Within r²SCANh, Cd4SiS6 (Cc) is found to have a calculated band gap Eg of 2.60 eV. Measurements on it find a band gap of 2.75 eV (monoclinic).
Within r²SCAN+rVV10, CrNbVO6 (C2) is found to have a volume of 10.2 A^3/atom.
Within HSE06+D3, CaSnF4 (P4/nmm) is found to have a calculated band gap Eg of 4.27 eV.
ScAlN2 (R-3m) was studied in GGA-PBE, where its harmonic mean of the directional hole effective masses equals 0.473 m0.
Within phonons alone in PBEsol, at 300 K, ScTiGe (P4/nmm) is found to have an electron mean free path at 300 K of 4.2 nm.
LiCa2CuSb4 (P-4m2) (wavelength: 633, thickness: 10) was studied in PBEsol, for the best-conducting or the mean polarisation, where its energy ħω_pl of the lowest plasma resonance (highest-conductivity or mean polarisation) equals 2.49 eV.
Within GGA-PBE, CdHgZn2S4 (P3m1) (ε_biax = -3% in the (0001) plane) is found to have a lowest ω_opt(Γ) (< 0 if imaginary) of 25.46 cm^-1.
NaPb3 (Pm-3m) was studied in r²SCAN, where its calculated band gap Eg equals 0.00 eV. In experiments on it, the band gap is 0 eV (cubic, a metal, no gap).
Bi3ScO3F6 (R-3) was studied in r²SCAN, where its volume equals 15.7 A^3/atom.
Within r²SCAN, SiO2 (silicon(IV) oxide) (C2/m) is found to have an electronic contribution to the dielectric constant of 2.39. Experiment gives SiO2 (phase not stated) an electronic permittivity of 2.3 (square of refractive index).
Within GGA-PBEsol, α-gallium(III) fluoride is found to have a conduction-band effective mass of 0.50 m0.
Within r²SCAN+rVV10, KNiAlF6 (P312) is found to have a mass density of 3.14 g cm⁻³, an energy relative to competing phases of 29 meV/atom and a cohesive energy of the solid of 4.85 eV per atom.